Calculated properties

Task: estimate the r²SCAN result for Li2HCl (#166).
Answer: conventional cell volume (hexagonal axes) 157.8 Å³ and number of formula units Z 3

Task: estimate the GGA-PBE result for Li2ZnCdAs2 (#115).
Answer: conventional cell volume 116.4 Å³ and number of formula units Z 1

Task: estimate the MS0 result for Cs3TaS2Se2 (#42).
Answer: conventional cell volume (32 atoms) 1286 Å³ and volume per atom 40.18 Å³

Task: estimate the GGA-PBEsol result for Ta2NbMoC2 (#156).
Answer: conventional cell volume (6 atoms) 79.89 Å³

Task: estimate the GGA-PBEsol result for cubic BaSnO3 (#221).
Answer: conventional cell volume (5 atoms) 70.10 Å³ and volume per atom 14.02 Å³

Q: What does SevenNet-l3i5 (machine-learned potential) give for GdFe2Si2 (#139)?
A: The conventional cell volume (10 atoms) is 151.6 Å³.

Task: estimate the DFT-LDA result for AlSb (#216).
Answer: conventional cell volume 226.8 Å³ and number of formula units Z 4

Q: What does r²SCAN give for Zr5Al2C3 (#166)?
A: The conventional cell volume (hexagonal axes) is 497.0 Å³ and the number of formula units Z is 3.

Task: estimate the OFR2 result for 2H-MoSe2.
Answer: conventional cell volume 124.7 Å³ and number of atoms in the cell 6

Task: estimate the r²SCAN+rVV10 result for CaAgSeI (#166).
Answer: conventional cell volume (hexagonal axes) 694.8 Å³ and number of atoms in the cell 24

Q: What does GGA-PBE give for LuIn3O6 (#146)?
A: The conventional cell volume (hexagonal axes) is 401.7 Å³ and the number of formula units Z is 3.

Q: What does r²SCAN give for In (P63/mmc)?
A: The conventional cell volume is 105.2 Å³, the number of atoms in the cell is 4 and the volume per atom is 26.31 Å³.

Q: What does r²SCAN give for Sr3Al4Ge4 (#71)?
A: The conventional cell volume is 517.7 Å³ and the number of formula units Z is 2.

Task: estimate the PET-OMat-S (machine-learned potential) result for MgY2GeO6 (#148).
Answer: conventional cell volume (hexagonal axes, 30 atoms) 341.5 Å³

Task: estimate the r²SCAN-L result for NiCu2In (P4/mmm).
Answer: conventional cell volume 54.59 Å³ and number of atoms in the cell 4

Task: estimate the optB88-vdW result for spinel Mg2GeO4.
Answer: conventional cell volume 584.4 Å³ and number of formula units Z 8

Q: What does PET-OMat-S (machine-learned potential) give for AgCuCo (P3m1) (remark: not the ground state)?
A: The conventional cell volume (3 atoms) is 40.94 Å³.

Q: What does HSE give for Sr4CaZn (#123)?
A: The conventional cell volume (Z = 1) is 273.6 Å³.

Q: What does HSE give for Cu2MgIn2S5 (#8)?
A: The conventional cell volume is 436.0 Å³ and the number of atoms in the cell is 20.

Task: estimate the DFT-LDA result for HgZn4Te4S (#82).
Answer: conventional cell volume 528.4 Å³ and number of formula units Z 2

Task: estimate the r²SCAN result for Na4CuMn5O10 (#12).
Answer: conventional cell volume (Z = 2) 435.6 Å³

Task: estimate the GGA-PBE result for Pb3SnSe4 (#123).
Answer: conventional cell volume 235.9 Å³ and number of atoms in the cell 8

Task: estimate the PET-MAD-S 1.6 (machine-learned potential) result for ordered Ge0.4Si0.6 (#12).
Answer: conventional cell volume (20 atoms) 422.7 Å³ and volume per atom 21.13 Å³

Q: What does PBEsol+D3(BJ) give for HfTiC2 (#59)?
A: The conventional cell volume is 86.82 Å³, the number of formula units Z is 2 and the volume per atom is 10.85 Å³.